Q: What does PBEsol give for a (010) slab of BaZnGa in Pnma, no. 62 (slab thickness = 7.3 Å)?
A: The DOS within ~0.2 eV of E_F is 0.767 states/eV per atom.

Task: estimate the PBEsol result for BaCdSe2 in P6_3/mmc, no. 194 (remark: doubtful).
Answer: ε(0) 20.0